First-principles data

PET-OMat-S (machine-learned potential) predicts that Si2HfMo2N5 in R3m has a unit-cell volume (hexagonal axes) of 288.2 Å³ and a number of atoms in the cell of 30.

DFT (PBE) gives AlSb in F-43m a unit-cell volume (Z = 4) of 240.8 Å³.

r2SCAN+rVV10 gives RbCuCl4 in C2/c a unit-cell volume of 613.4 Å³ and a number of formula units Z of 4.

PET-OMat-S (machine-learned potential) predicts that Mg in Im-3m has a unit-cell volume (2 atoms) of 45.29 Å³ and a volume per atom of 22.65 Å³.

DFT (r2SCAN) predicts that CaSi2 in P42/mnm has a unit-cell volume (Z = 2) of 191.1 Å³.

CHGNet 0.3.0 (machine-learned potential) predicts that dhcp Ag has a unit-cell volume (4 atoms) of 71.95 Å³.

r2SCAN+rVV10 predicts that ScNbF7 in P42/mnm has a unit-cell volume of 506.2 Å³, a number of atoms in the cell of 36 and a volume per atom of 14.06 Å³.

DFT (r2SCAN) predicts that Li2CaMgBr6 in R3 has a unit-cell volume (hexagonal axes) of 783.5 Å³, a number of atoms in the cell of 30 and a volume per atom of 26.12 Å³.

DFT-LDA gives MgSnSeTe in P-6m2 a unit-cell volume of 276.5 Å³ and a number of formula units Z of 2.

DFT (r2SCAN) predicts that TiCuP in Pnma has a unit-cell volume (Z = 4) of 156.5 Å³.

r2SCAN+rVV10 gives Hf2TiN4 in Fd-3m a unit-cell volume (56 atoms) of 695.0 Å³.

DFT (PBE) gives α-NaAsF6 (remark: doubtful) a unit-cell volume (hexagonal axes, Z = 3) of 334.7 Å³ and a volume per atom of 13.95 Å³.

MACE-MPA-0 (machine-learned potential) predicts that Ni3Ga in Fm-3m has a unit-cell volume (Z = 4) of 183.9 Å³ and a volume per atom of 11.50 Å³.

rev-vdW-DF2 predicts that In2Sb4S8ClF in Cm has a unit-cell volume of 761.1 Å³ and a number of atoms in the cell of 32.

DFT (PBEsol) predicts that Zr4GaB in P4/mcc has a unit-cell volume of 214.2 Å³ and a number of formula units Z of 2.

r2SCANh predicts that NbMoO5(OH) in P1 has a unit-cell volume (Z = 1) of 110.2 Å³.